hybrid DFT (HSE06) run on cubic Cu2O (space group Pn-3m, no. 224), Mg_Cu–Na_Cu finished: complex binding energy (positive = bound) for Mg_Cu[+1] + Na_Cu[0] ⇌ (Mg_Cu-Na_Cu)[+1] = 0.61 eV
hybrid DFT (HSE06) run on monoclinic HfO2, La_Hf–W_Hf (remark: some electrons of La_Hf–W_Hf(-4) may be the host's own; some electrons of W_Hf(-3) may be the host's own) finished: complex binding energy (positive = bound) for E_F at the CBM = 0.02 eV
hybrid DFT (HSE06) run on InP, Sn_In–v_In (remark: Sn_In–v_In can rearrange into a lower defect; v_In can rearrange into a lower defect) finished: complex binding energy (positive = bound) for Sn_In[+1] + v_In[−2] ⇌ (Sn_In-v_In)[−1] = 0.67 eV, complex binding energy (positive = bound) for Sn_In[+1] + v_In[−3] ⇌ (Sn_In-v_In)[−2] = 0.92 eV
DFT (r2SCAN) run on ordered Hf0.5Zr0.5O2 (space group Pc, no. 7), F_O–Sc_Hf, modeled as an ordered alloy finished: complex binding energy (positive = bound) for F_O[+1] + Sc_Hf[0] ⇌ (F_O-Sc_Hf)[+1] = 0.25 eV, complex binding energy (positive = bound) for F_O[+1] + Sc_Hf[−1] ⇌ (F_O-Sc_Hf)[0] = 0.46 eV, complex binding energy (positive = bound) for F_O[0] + Sc_Hf[−1] ⇌ (F_O-Sc_Hf)[−1] = 0.13 eV, complex binding energy (positive = bound) for F_O[−1] + Sc_Hf[−1] ⇌ (F_O-Sc_Hf)[−2] = 0.13 eV
hybrid DFT (HSE06) run on monoclinic ZrO2 (space group P21/c), Cl on O's site next to N on O's site (remark: Cl_O–N_O(+5) may not be converged) finished: complex binding energy (positive = bound) for Cl_O[+1] + N_O[+4] ⇌ (Cl_O-N_O)[+5] = 0.05 eV
hybrid DFT (HSE06) run on rutile (TiO2), Nb_Ti–v_O (remark: sensitive to the host's soft mode; Nb_Ti–v_O(+3) may not be converged) finished: complex binding energy (positive = bound) for Nb_Ti[+1] + v_O[+2] ⇌ (Nb_Ti-v_O)[+3] = -0.22 eV
hybrid DFT (HSE06) run on 4H-SiC, As_Si–v_Si (remark: As_Si–v_Si(+1) can rearrange into a lower defect; As_Si–v_Si can rearrange into a lower defect; v_Si can rearrange into a lower defect) finished: complex binding energy (positive = bound) for E_F at the VBM = 0.01 eV
DFT (r2SCAN) run on β-Si3N4 (space group P63/m), O on N's site next to interstitial H (remark: the host may rearrange around O_N–H_i(-4); some electrons of O_N–H_i(-4) may be the host's own; O_N–H_i(-4) may not be converged; the host may rearrange around O_N(-3); some electrons of O_N(-3) may be the host's own) finished: complex binding energy (positive = bound) for O_N[−3] + H_i[−1] ⇌ (O_N-H_i)[−4] = -0.61 eV
hybrid DFT (HSE06) run on β-Ga2O3, Li_Ga–Li_i finished: complex binding energy (positive = bound) for Li_Ga[0] + Li_i[+1] ⇌ (Li_Ga-Li_i)[+1] = 0.81 eV, complex binding energy (positive = bound) for Li_Ga[−1] + Li_i[+1] ⇌ (Li_Ga-Li_i)[0] = 1.17 eV, complex binding energy (positive = bound) for Li_Ga[−2] + Li_i[+1] ⇌ (Li_Ga-Li_i)[−1] = 1.77 eV
hybrid DFT (HSE06) run on α-Al2O3, Ge_Al–Ti_Al (remark: some electrons of Ge_Al–Ti_Al(-3) may be the host's own) finished: complex binding energy (positive = bound) for Ge_Al[−2] + Ti_Al[−1] ⇌ (Ge_Al-Ti_Al)[−3] = -0.33 eV
DFT (r2SCAN) run on AlN, Ge_Al–v_N finished: complex binding energy (positive = bound) for Ge_Al[+1] + v_N[+2] ⇌ (Ge_Al-v_N)[+3] = -0.84 eV, complex binding energy (positive = bound) for Ge_Al[+1] + v_N[+1] ⇌ (Ge_Al-v_N)[+2] = 0.09 eV, complex binding energy (positive = bound) for Ge_Al[+1] + v_N[0] ⇌ (Ge_Al-v_N)[+1] = 1.34 eV, complex binding energy (positive = bound) for Ge_Al[+1] + v_N[−1] ⇌ (Ge_Al-v_N)[0] = 2.73 eV, complex binding energy (positive = bound) for Ge_Al[−1] + v_N[−1] ⇌ (Ge_Al-v_N)[−2] = 2.84 eV
DFT (r2SCAN) run on zinc-blende GaSb (space group F-43m), Be on Ga's site next to Zn on Ga's site finished: complex binding energy (positive = bound) for Be_Ga[−1] + Zn_Ga[−1] ⇌ (Be_Ga-Zn_Ga)[−2] = -0.22 eV